Q: What does DFT-r2SCAN give for Ru2SeS3 [P21] (remark: signs depend on the cell's orientation)?
A: The Pockels tensor component r32 is -0.26 pm/V, the Pockels tensor component r12 is -0.16 pm/V, the Pockels tensor component r43 is -0.13 pm/V, the Pockels tensor component r61 is -0.09 pm/V, the Pockels tensor component r52 is 0.09 pm/V and the Pockels tensor component r41 is 0.08 pm/V.